First-principles data

At the r2SCAN+rVV10 shifted to the HSE06 gap level, NH4AlCl4 in I41/a shows a refractive index at 589 nm (across c) of 1.62 and a refractive index at 589 nm (along c) of 1.64.

According to r2SCAN shifted to the HSE06 gap + SOC, Cs2PbI4 in C2/m has a refractive index at 589 nm (at 13° from a) of 2.22, a refractive index at 589 nm (at 12° from c) of 2.27 and a refractive index at 589 nm (along b) of 2.35.

At the r2SCAN+rVV10 shifted to the HSE06 gap level, K₂MgNpSe₄ in P2/m shows a refractive index at 589 nm (at 31° from c) of 2.28, a refractive index at 589 nm (along b) of 2.50 and a refractive index at 589 nm (at 13° from a) of 2.55.

At the r2SCAN+U shifted to the HSE06 gap level, KCaCeBr₆ in P-31c shows a refractive index at 589 nm (across c) of 1.64 and a refractive index at 589 nm (along c) of 1.62.

At the r2SCAN shifted to the HSE06 gap level, CoGeSe in P2₁ shows a refractive index at 589 nm (perpendicular to the ab plane) of 4.65, a refractive index at 589 nm (along a) of 4.94 and a refractive index at 589 nm (along b) of 4.99.

According to r2SCAN shifted to the HSE06 gap, Na2BSO4F3 in P-1 has a refractive index at 589 nm (at 53° from a) of 1.46, a refractive index at 589 nm (at 29° from b) of 1.46 and a refractive index at 589 nm (at 24° from c) of 1.47.

According to r2SCAN+rVV10 shifted to the HSE06 gap, Sr3GeTe4 in Pmn21 has a refractive index at 589 nm (along a) of 3.08, a refractive index at 589 nm (along b) of 3.00 and a refractive index at 589 nm (along c) of 3.00.

According to r2SCAN shifted to the HSE06 gap, Rb2PdAuO4 in Amm2 has a refractive index at 589 nm (along a) of 0.02, a refractive index at 589 nm (along b) of 1.64 and a refractive index at 589 nm (along c) of 2.17.

According to r2SCAN+rVV10 shifted to the HSE06 gap, KTl₂YCl₆ in P2₁/c has a refractive index at 589 nm (nearly perpendicular to the ab plane) of 1.86, a refractive index at 589 nm (at 9° from a) of 1.88 and a refractive index at 589 nm (along b) of 1.89.

According to r2SCAN shifted to the HSE06 gap, LaCeAg₂O₂Te₂ in P4mm has a refractive index at 589 nm (across c) of 2.67 and a refractive index at 589 nm (along c) of 2.72.

According to r2SCAN+U shifted to the HSE06 gap, SrV2(P2O7)2 in P-1 has a refractive index at 589 nm (at 37° from b) of 1.67, a refractive index at 589 nm (at 57° from c) of 1.71 and a refractive index at 589 nm (at 40° from a) of 1.74.

At the r2SCAN+rVV10 shifted to the HSE06 gap level, Ge₄Se₃S in P-1 shows a refractive index at 589 nm (at 34° from b) of 4.34, a refractive index at 589 nm (at 43° from a) of 4.31 and a refractive index at 589 nm (at 23° from c) of 4.59.

At the r2SCAN shifted to the HSE06 gap level, aramayoite (Ag₃BiSb₂S₆) shows a refractive index at 589 nm (at 51° from b) of 3.58, a refractive index at 589 nm (at 31° from a) of 3.63 and a refractive index at 589 nm (at 48° from b) of 3.76.

At the r2SCAN+U shifted to the HSE06 gap level, CaMnF₅ in P2₁/c shows a refractive index at 589 nm (along c) of 1.44, a refractive index at 589 nm (perpendicular to the bc plane) of 1.51 and a refractive index at 589 nm (along b) of 1.52.

At the r2SCAN shifted to the HSE06 gap level, AgAlSiO4 in R3c shows a refractive index at 589 nm (across c) of 1.51 and a refractive index at 589 nm (along c) of 1.53.

According to r2SCAN+rVV10 shifted to the HSE06 gap, RbBaBr₃ in Pnma has a refractive index at 589 nm (along a) of 1.76, a refractive index at 589 nm (along b) of 1.77 and a refractive index at 589 nm (along c) of 1.77.

According to r2SCAN shifted to the HSE06 gap, cadmium hexacyanoruthenate(II) in P-31m has a refractive index at 589 nm (across c) of 1.94 and a refractive index at 589 nm (along c) of 2.09.

According to r2SCAN shifted to the HSE06 gap, AgPtAuF₆ in P-31c has a refractive index at 589 nm (across c) of 2.18 and a refractive index at 589 nm (along c) of 2.03.

At the r2SCAN+rVV10 shifted to the HSE06 gap level, Na₂YNpTe₄ in P2/m shows a refractive index at 589 nm (perpendicular to the ab plane) of 2.74, a refractive index at 589 nm (along b) of 3.09 and a refractive index at 589 nm (along a) of 3.48.

At the r2SCAN+rVV10 shifted to the HSE06 gap level, CsSn₂Br₅ in I4/mcm shows a refractive index at 589 nm (across c) of 2.35 and a refractive index at 589 nm (along c) of 2.21.

At the r2SCAN+rVV10 shifted to the HSE06 gap level, K3Sm2DyS6 in C2/m shows a refractive index at 589 nm (perpendicular to the ab plane) of 2.18, a refractive index at 589 nm (along b) of 2.32 and a refractive index at 589 nm (along a) of 2.32.

According to r2SCAN shifted to the HSE06 gap, BaY₂TiN₄ in Cmcm has a refractive index at 589 nm (along a) of 2.77, a refractive index at 589 nm (along b) of 2.76 and a refractive index at 589 nm (along c) of 2.86.

According to r2SCAN shifted to the HSE06 gap, NaLi₃FeH₆ in R-3m has a refractive index at 589 nm (across c) of 1.82 and a refractive index at 589 nm (along c) of 1.81.

At the r2SCAN shifted to the HSE06 gap level, Rb2HAsO4·6H2O in Cc shows a refractive index at 589 nm (at 43° from a) of 1.48, a refractive index at 589 nm (along b) of 1.50 and a refractive index at 589 nm (at 39° from c) of 1.50.